Computed values

InGa4As5 (Imm2, No. 44) | DFT (r2SCAN) | unit cell volume 476.3 Å³ | number of formula units Z 2
MnCrO2(OH)2 (Cc) | r²SCAN+U | unit cell volume (32 atoms) 258.6 Å³
SnGe5C2 (R3m, No. 160) | DFT (r2SCAN) | unit cell volume (hexagonal axes) 450.0 Å³ | number of formula units Z 3 | volume per atom 18.75 Å³
LaZnSi (I4_1md, No. 109) | rVV10 | unit cell volume (Z = 4) 274.9 Å³
Zr5Al2C3 (R-3m) | DFT (r2SCAN) | unit cell volume (hexagonal axes, 30 atoms) 497.0 Å³
Ag2FeSnS4 (I-42m, No. 121) | DFT (PBE) | unit cell volume 379.1 Å³ | number of atoms in the cell 16
Sc2Cu2Ga (P4/mbm) | PET-OMat-S (machine-learned potential) | unit cell volume (Z = 2) 170.6 Å³
RbHoO2 (R-3m, No. 166) | DFT (r2SCAN) | unit cell volume (hexagonal axes, 12 atoms) 201.7 Å³
Hf2MoTiO8 (P-42m) | DFT (PBEsol) | unit cell volume 124.0 Å³ | number of atoms in the cell 12
LaMoN3 (Ama2, No. 40) | PET-OMat-S (machine-learned potential) | unit cell volume 329.5 Å³ | number of formula units Z 4
AgCd2AlTe4 (I-4, No. 82) | DFT (r2SCAN) | unit cell volume (16 atoms) 526.1 Å³
Zr2N2Te (Cmcm, No. 63) | PET-OMAD-S (machine-learned potential) | unit cell volume (20 atoms) 326.7 Å³
Fe4Pt (I4/m, No. 87) | DFT (r2SCAN) | unit cell volume 126.2 Å³ | number of atoms in the cell 10
IrAl3 (P-3m1) | vdW-DF-cx | unit cell volume 60.95 Å³ | number of formula units Z 1
tetragonal PbO | DFT (LDA) | unit cell volume 75.32 Å³ | number of formula units Z 2 | volume per atom 18.83 Å³
Sr6CuBi2 (P-62m, No. 189) | r²SCAN+rVV10 | unit cell volume (9 atoms) 336.0 Å³
Co3O2(TeO3) (P-1, No. 2) | r²SCAN+U+rVV10 | unit cell volume 831.6 Å³ | number of atoms in the cell 72
CuAl3As2Te2 (P-4m2) | hybrid DFT (HSE06) | unit cell volume 201.0 Å³ | number of formula units Z 1
Al4NPAs2 (P-42m, No. 111) | mBEEF | unit cell volume 146.4 Å³ | number of formula units Z 1
MgAg2SnTe2Se2 (Fmm2, No. 42) | DFT (PBEsol) | unit cell volume 946.1 Å³ | number of formula units Z 4
ScIn3C3 (P6_3/mmc, No. 194) | DFT (r2SCAN) | unit cell volume 216.5 Å³ | number of atoms in the cell 14
CoCdO3 (C2/c, No. 15) | DFT (PBE) | unit cell volume 461.4 Å³ | number of formula units Z 8 | volume per atom 11.54 Å³
CsY2TlS4 (P-6m2) | DFT (r2SCAN) | unit cell volume 221.0 Å³ | number of atoms in the cell 8
Ti2NBr (P-6m2, No. 187) | MACE-MPA-0 (machine-learned potential) | unit cell volume 55.49 Å³ | number of atoms in the cell 4 | volume per atom 13.87 Å³
γ-GaSe | r²SCAN+rVV10 | unit cell volume (hexagonal axes) 295.0 Å³ | number of formula units Z 6
MgHgSe2 (P-4m2) | CHGNet 0.3.0 (machine-learned potential) | unit cell volume (4 atoms) 115.9 Å³ | volume per atom 28.97 Å³
RbGaH4 (F-43m, No. 216) | MACE-MPA-0 (machine-learned potential) | unit cell volume (24 atoms) 443.8 Å³ | volume per atom 18.49 Å³
Al2CTe (I-42d, No. 122) | hybrid DFT (HSE06) | unit cell volume 296.3 Å³ | number of atoms in the cell 16 | volume per atom 18.52 Å³
Li5AgAs2 (R-3m) | hybrid DFT (HSE06) | unit cell volume (hexagonal axes, 24 atoms) 409.2 Å³
Rb4ICl3 (Pm-3m) | PBE+D3 | unit cell volume 340.1 Å³ | number of atoms in the cell 8 | volume per atom 42.52 Å³
hexagonal close-packed Tc | PBE0 | unit cell volume (2 atoms) 27.86 Å³
3R-ZrCl2 (R3m, No. 160) | HSE06+D3 | unit cell volume (hexagonal axes) 183.1 Å³ | number of atoms in the cell 9